First-principles data

DFT (r2SCAN) run on La7In3 (space group Immm) finished: absorption cross section per unit volume of a small sphere in water from 400 to 700 nm = 17 μm²/μm³, absorption cross section per unit volume of a small sphere in water from 700 to 1350 nm = 4.5 μm²/μm³